{"formula": "Na2ZrMoO6", "sg": "R3", "xc": "DFT-PBEsol", "volume of the unit cell (hexagonal axes) [Å³]": 363.4, "number of formula units Z": 3}
{"formula": "Ba2Sc2Sb2P", "sg": "I4/mmm", "xc": "DFT-PBEsol", "volume of the unit cell (Z = 2) [Å³]": 421.9}
{"formula": "La4H3F9", "sg": "Cm", "xc": "hybrid DFT (HSE06)", "volume of the unit cell (32 atoms) [Å³]": 434.2, "volume per atom [Å³]": 13.57}
{"formula": "Cu5FeO8", "sg": "P-1", "xc": "r2SCAN+U", "volume of the unit cell (14 atoms) [Å³]": 154.1}
{"formula": "stannite-type Cu2CdSnTe4", "xc": "MACE-MPA-0 (machine-learned potential)", "volume of the unit cell [Å³]": 499.8, "number of formula units Z": 2}
{"formula": "Fe3Co4Pt", "sg": "Cmmm", "xc": "EAM (force field)", "remark": "doubtful: it relaxed to a cell whose proportions differ from the given one's by over 8%", "volume of the unit cell [Å³]": 181.8, "number of atoms in the cell": 16}
{"formula": "SnSi2O6", "sg": "C222", "xc": "DFT-PBEsol", "volume of the unit cell [Å³]": 292.7, "number of formula units Z": 2}
{"formula": "SrPbCdO2Cl2", "sg": "Cm", "xc": "DFT (r2SCAN)", "volume of the unit cell [Å³]": 303.0, "number of atoms in the cell": 14}
{"formula": "WNi3Cu2", "sg": "Amm2", "xc": "DFT (r2SCAN)", "volume of the unit cell (Z = 2) [Å³]": 139.3}
{"formula": "RaSiO3", "sg": "P212121", "xc": "DFT (r2SCAN)", "volume of the unit cell (20 atoms) [Å³]": 341.2, "volume per atom [Å³]": 17.06}
{"formula": "TiMoCSi", "sg": "R3m", "xc": "PET-OMat-S (machine-learned potential)", "volume of the unit cell (hexagonal axes) [Å³]": 156.6, "number of atoms in the cell": 12, "volume per atom [Å³]": 13.05}
{"formula": "K2V2Br5Cl", "sg": "Amm2", "xc": "vdW-DF2", "remark": "not the ground state", "volume of the unit cell [Å³]": 619.1, "number of formula units Z": 2, "volume per atom [Å³]": 30.96}
{"formula": "Au", "xc": "LAK", "volume of the unit cell [Å³]": 77.07, "number of atoms in the cell": 4}
{"formula": "NaInTe2", "sg": "I4/mcm", "xc": "MACE-MPA-0 (machine-learned potential)", "volume of the unit cell (Z = 4) [Å³]": 518.6, "volume per atom [Å³]": 32.41}
{"formula": "ordered In0.5Ga0.5AlO3", "sg": "Cm", "xc": "DFT-PBE", "volume of the unit cell [Å³]": 223.3, "number of atoms in the cell": 20, "volume per atom [Å³]": 11.16}
{"formula": "In4AlSb5", "sg": "R3m", "xc": "DFT-PBEsol", "volume of the unit cell (hexagonal axes) [Å³]": 1006, "number of formula units Z": 3}